DFT results

DFT (r2SCAN) predicts that tetragonal Ga2 In1 Sc1 [P4/mmm, No. 123] has an E above hull of 38 meV/atom, a cohesive energy (E_coh) of 3.46 eV per atom, an electronic DOS g(EF) of 0.38 per eV per atom, a γ_bare of 3.56 mJ/(mol K²) and a theoretical density of 6.57 g/cm3.
DFT (r2SCAN) predicts that tetragonal Bi1 O8 Pa1 V2 [I4̄m2, No. 119] has an E above hull of 82 meV/atom, a cohesive energy (E_coh) of 6.06 eV per atom, an electronic DOS g(EF) of 0.12 per eV per atom, a γ_bare of 3.2 mJ/(mol K²), a theoretical density of 6.65 g/cm3 and a formation energy with SOC of -2.624 eV per atom.
DFT (r2SCAN) predicts that orthorhombic Ni2 Pr2 Sn1 [Immm, No. 71] (remark: 4f levels left out) has an E above hull of 48 meV/atom, an electronic DOS g(EF) of 0.67 per eV per atom, a γ_bare of 7.85 mJ/(mol K²), a theoretical density of 7.90 g/cm3 and a formation energy with SOC of -0.494 eV per atom.
DFT (r2SCAN) predicts that cubic Co4 Hf1 Sc1 [F4̄3m, No. 216] has an E above hull of 18 meV/atom, a cohesive energy (E_coh) of 5.15 eV per atom, an electronic DOS g(EF) of 0.92 per eV per atom, a γ_bare of 13.08 mJ/(mol K²), a theoretical density of 9.36 g/cm3 and a formation energy with SOC of -0.272 eV per atom.
DFT (r2SCAN) predicts that rhombohedral Ca1 Co3 [R3̄m, No. 166] has an E above hull of 121 meV/atom, a cohesive energy (E_coh) of 3.94 eV per atom, an electronic DOS g(EF) of 0.53 per eV per atom, a γ_bare of 5.00 mJ/(mol K²) and a theoretical density of 6.05 g/cm3.
DFT (r2SCAN) predicts that tetragonal Fe1 Pd1 Ta2 [P4/mmm, No. 123] has an E above hull of 120 meV/atom, a cohesive energy (E_coh) of 6.28 eV per atom, an electronic DOS g(EF) of 0.58 per eV per atom, a γ_bare of 5.48 mJ/(mol K²), a theoretical density of 14.25 g/cm3 and a formation energy with SOC of -0.116 eV per atom.
DFT (r2SCAN) predicts that CaIrAl4Si2 [P4/mmm] has an E above hull of 0.0 meV/atom, a cohesive energy (E_coh) of 4.71 eV per atom, an electronic DOS g(EF) of 0.18 per eV per atom, a γ_bare of 3.36 mJ/(mol K²), a theoretical density of 4.59 g/cm3 and a formation energy with SOC of -0.594 eV per atom.
DFT (r2SCAN) predicts that monoclinic Al1 Cr2 S6 Tl2 [C2/m, No. 12] has an E above hull of 58 meV/atom, a cohesive energy (E_coh) of 3.84 eV per atom, an electronic DOS g(EF) of 0.24 per eV per atom, a γ_bare of 6.3 mJ/(mol K²), a theoretical density of 5.17 g/cm3 and a formation energy with SOC of -0.859 eV per atom.